Calculated properties

At the r²SCAN level, Pd6Zn5In (Cmmm) shows an avg. Bader charge (Pd) of -0.49 e, an avg. Bader charge (Zn) of 0.45 e and an avg. Bader charge (In) of 0.67 e.

According to r²SCAN+rVV10, Ba<sub>3</sub>CaPd<sub>2</sub> (C2/m, #12) has an avg. Bader charge (Ba) of 0.86 e, an avg. Bader charge (Ca) of 0.94 e and an avg. Bader charge (Pd) of -1.76 e.

At the r²SCAN level, Cs<sub>2</sub>KIrF<sub>6</sub> (Fm-3m, #225) shows an avg. Bader charge (Cs) of 0.92 e, an avg. Bader charge (K) of 0.89 e, an avg. Bader charge (Ir) of 1.70 e and an avg. Bader charge (F) of -0.74 e.

At the r²SCAN level, MnPd<sub>9</sub>Ga<sub>2</sub> (P4/mmm, #123) shows an avg. Bader charge (Mn) of 0.97 e, an avg. Bader charge (Pd) of -0.26 e and an avg. Bader charge (Ga) of 0.69 e.

According to r²SCAN+rVV10, C14H15ClCuN2O7 (P-1) has an avg. Bader charge (N) of -1.32 e, an avg. Bader charge (H) of 0.28 e, an avg. Bader charge (Cu) of 1.13 e, an avg. Bader charge (C) of 0.47 e, an avg. Bader charge (O) of -1.24 e and an avg. Bader charge (Cl) of -0.65 e.

At the r²SCAN level, Y<sub>2</sub>RhCu (P4/mmm, #123) shows an avg. Bader charge (Y) of 1.57 e, an avg. Bader charge (Rh) of -1.85 e and an avg. Bader charge (Cu) of -1.28 e.

At the r²SCAN+rVV10 level, PbPtBr6 (C2/c) shows an avg. Bader charge (Pb) of 1.24 e, an avg. Bader charge (Pt) of 0.65 e and an avg. Bader charge (Br) of -0.31 e.

At the r²SCAN+rVV10 level, Mg<sub>2</sub>TeI<sub>2</sub> (R-3m, #166) shows an avg. Bader charge (Mg) of 1.66 e, an avg. Bader charge (Te) of -1.64 e and an avg. Bader charge (I) of -0.84 e.

At the r²SCAN+U level, CaInCr2O8 (I-4m2) shows an avg. Bader charge (Ca) of 1.63 e, an avg. Bader charge (In) of 2.04 e, an avg. Bader charge (Cr) of 2.16 e and an avg. Bader charge (O) of -1.00 e.

According to r²SCAN, Mo<sub>2</sub>Rh<sub>2</sub>Pt (C2/c, #15) has an avg. Bader charge (Mo) of 0.83 e, an avg. Bader charge (Rh) of -0.42 e and an avg. Bader charge (Pt) of -0.80 e.

At the r²SCAN level, NiPtCuAl (F-43m) shows an avg. Bader charge (Ni) of -0.34 e, an avg. Bader charge (Pt) of -1.91 e, an avg. Bader charge (Cu) of 0.19 e and an avg. Bader charge (Al) of 2.07 e.

At the r²SCAN+rVV10 level, K<sub>2</sub>CdZr<sub>3</sub>S<sub>8</sub> (R3m, #160) shows an avg. Bader charge (K) of 0.85 e, an avg. Bader charge (Cd) of 1.02 e, an avg. Bader charge (Zr) of 2.23 e and an avg. Bader charge (S) of -1.17 e.

At the r²SCAN+rVV10 level, LaPaTe4 (P21/m) shows an avg. Bader charge (La) of 1.70 e, an avg. Bader charge (Pa) of 1.86 e and an avg. Bader charge (Te) of -0.89 e.

According to r²SCAN, CsCl-type ruthenium monosilicide (Pm-3m, #221) has an avg. Bader charge (Ru) of -0.77 e and an avg. Bader charge (Si) of 0.77 e.

At the r²SCAN level, Nb12MoSn3 (Pmmm) shows an avg. Bader charge (Nb) of 0.33 e, an avg. Bader charge (Mo) of -0.89 e and an avg. Bader charge (Sn) of -1.01 e.

According to r²SCAN, NiRu<sub>5</sub>Al<sub>6</sub> (Immm, #71) has an avg. Bader charge (Ni) of -0.98 e, an avg. Bader charge (Ru) of -2.25 e and an avg. Bader charge (Al) of 2.04 e.